First-principles data

monoclinic Br₄PbYb in No. 10 | r2SCAN+rVV10 shifted to the HSE06 gap | refractive index at 589 nm (nearly perpendicular to the bc plane): 1.98 | refractive index at 589 nm (along b): 2.15 | refractive index at 589 nm (at 5° from c): 2.22
rhombohedral Mg₃O₆Se in No. 148 | r2SCAN shifted to the HSE06 gap | refractive index at 589 nm (across c): 1.79 | refractive index at 589 nm (along c): 1.78
monoclinic Br₃Cs₂Cu in No. 15 | r2SCAN+rVV10 shifted to the HSE06 gap | refractive index at 589 nm (at 17° from a): 1.73 | refractive index at 589 nm (at 41° from c): 1.80 | refractive index at 589 nm (along b): 1.81
C20H34N4O8Pd in P-1 | r2SCAN+rVV10 shifted to the HSE06 gap | refractive index at 589 nm (at 34° from c): 1.61 | refractive index at 589 nm (at 18° from a): 1.71 | refractive index at 589 nm (at 57° from c): 1.71
orthorhombic Rb₂SSe in No. 63 | r2SCAN+rVV10 shifted to the HSE06 gap | refractive index at 589 nm (along a): 1.92 | refractive index at 589 nm (along b): 2.15 | refractive index at 589 nm (along c): 1.84
monoclinic NaPS₄Sr in No. 11 | r2SCAN+rVV10 shifted to the HSE06 gap | refractive index at 589 nm (at 44° from c): 2.12 | refractive index at 589 nm (along b): 2.14 | refractive index at 589 nm (at 29° from a): 2.17
monoclinic AgBiSrTe₃ in No. 11 | r2SCAN+rVV10 shifted to the HSE06 gap | refractive index at 589 nm (at 11° from a): 4.37 | refractive index at 589 nm (at 23° from c): 4.46 | refractive index at 589 nm (along b): 4.93
trigonal Cl₆InPbSc in No. 149 | r2SCAN+rVV10 shifted to the HSE06 gap | refractive index at 589 nm (across c): 2.02 | refractive index at 589 nm (along c): 1.96
monoclinic Na₃S₆SmY₂ in No. 12 | r2SCAN shifted to the HSE06 gap | refractive index at 589 nm (perpendicular to the ab plane): 2.22 | refractive index at 589 nm (along b): 2.36 | refractive index at 589 nm (along a): 2.36
monoclinic F₆PbTc in No. 12 | r2SCAN shifted to the HSE06 gap | refractive index at 589 nm (at 9° from a): 1.61 | refractive index at 589 nm (along b): 1.63 | refractive index at 589 nm (nearly perpendicular to the ab plane): 1.63
monoclinic CaCuN in No. 15 | r2SCAN shifted to the HSE06 gap | refractive index at 589 nm (at 44° from c): 3.24 | refractive index at 589 nm (at 30° from a): 3.35 | refractive index at 589 nm (along b): 3.58
buetschliite-type K₂MnO₆Se₂ | r2SCAN+U shifted to the HSE06 gap | refractive index at 589 nm (across c): 1.86 | refractive index at 589 nm (along c): 1.68
monoclinic NaNpO₄Rb₂ in No. 10 | r2SCAN shifted to the HSE06 gap | refractive index at 589 nm (at 54° from c): 1.73 | refractive index at 589 nm (at 36° from a): 1.89 | refractive index at 589 nm (along b): 1.97
alpha-bismuth triselenide | r2SCAN+rVV10 shifted to the HSE06 gap | refractive index at 589 nm (across c): 5.83 | refractive index at 589 nm (along c): 4.80
trigonal FeO₆RbTe in No. 149 | r2SCAN+U shifted to the HSE06 gap | refractive index at 589 nm (across c): 2.51 | refractive index at 589 nm (along c): 2.10
tetragonal AlBiCl₄Se in No. 82 | r2SCAN shifted to the HSE06 gap + SOC | refractive index at 589 nm (across c): 2.28 | refractive index at 589 nm (along c): 2.32
triclinic NaO₈Ti₄ in No. 2 | r2SCAN+U shifted to the HSE06 gap | refractive index at 589 nm (at 22° from b): 1.84 | refractive index at 589 nm (at 10° from c): 1.97 | refractive index at 589 nm (nearly perpendicular to the bc plane): 2.24
Ca4BiSbS in I4mm | r2SCAN+rVV10 shifted to the HSE06 gap | refractive index at 589 nm (across c): 4.05 | refractive index at 589 nm (along c): 3.51
orthorhombic arsenic dioxide in No. 62 | r2SCAN+rVV10 shifted to the HSE06 gap | refractive index at 589 nm (along a): 1.90 | refractive index at 589 nm (along b): 1.91 | refractive index at 589 nm (along c): 1.89
orthorhombic EuF₆Th in No. 67 | r2SCAN shifted to the HSE06 gap | refractive index at 589 nm (along a): 1.56 | refractive index at 589 nm (along b): 1.58 | refractive index at 589 nm (along c): 1.58
Sr4BiNTe in Cmcm | r2SCAN+rVV10 shifted to the HSE06 gap | refractive index at 589 nm (along a): 3.08 | refractive index at 589 nm (along b): 3.00 | refractive index at 589 nm (along c): 3.15
Na2CaUCl8 in P2/m | r2SCAN+U shifted to the HSE06 gap | refractive index at 589 nm (at 37° from a): 1.66 | refractive index at 589 nm (along b): 1.70 | refractive index at 589 nm (at 40° from c): 1.71
monoclinic F₆Rb₂Tl₂Zn in No. 12 | r2SCAN shifted to the HSE06 gap | refractive index at 589 nm (along b): 1.65 | refractive index at 589 nm (at 32° from c): 1.66 | refractive index at 589 nm (at 17° from a): 1.67
trigonal Cs₂GdHoSe₄ in No. 164 | r2SCAN+rVV10 shifted to the HSE06 gap | refractive index at 589 nm (across c): 2.48 | refractive index at 589 nm (along c): 2.38
MoSeS in P-6m2 | r2SCAN+rVV10 shifted to the HSE06 gap | refractive index at 589 nm (across c): 5.15 | refractive index at 589 nm (along c): 3.39
rhombohedral Ca₂InO₈Rh₃ in No. 160 | r2SCAN shifted to the HSE06 gap | refractive index at 589 nm (across c): 2.74 | refractive index at 589 nm (along c): 2.47
monoclinic AgMnO₇V₂ in No. 5 | r2SCAN+U shifted to the HSE06 gap | refractive index at 589 nm (at 23° from a): 2.25 | refractive index at 589 nm (along b): 2.64 | refractive index at 589 nm (at 40° from c): 2.94
triclinic C₁₇H₁₂N₂O₄ in No. 2 | r2SCAN+rVV10 shifted to the HSE06 gap | refractive index at 589 nm (at 32° from b): 1.56 | refractive index at 589 nm (at 50° from a): 1.98 | refractive index at 589 nm (at 40° from c): 2.14
BaZrBr6 in C2/m | r2SCAN+rVV10 shifted to the HSE06 gap | refractive index at 589 nm (along b): 2.04 | refractive index at 589 nm (perpendicular to the ab plane): 2.06 | refractive index at 589 nm (along a): 2.09
LiVO2Cl2 in P21 | r2SCAN shifted to the HSE06 gap | refractive index at 589 nm (at 34° from c): 2.03 | refractive index at 589 nm (at 11° from a): 2.40 | refractive index at 589 nm (along b): 2.67
monoclinic Dy₂NpS₆Tl₂ in No. 12 | r2SCAN+rVV10 shifted to the HSE06 gap | refractive index at 589 nm (at 8° from c): 2.54 | refractive index at 589 nm (nearly perpendicular to the bc plane): 2.59 | refractive index at 589 nm (along b): 2.64